First-principles data

According to r2SCAN+U, SrCuO2 [No. 63] has a magnetic moment of 0.00 μB/atom. According to r2SCAN+rVV10, Sn4BiSb2 [No. 166] has a density of states at the Fermi energy including spin-orbit interaction of 0.36 per eV per atom.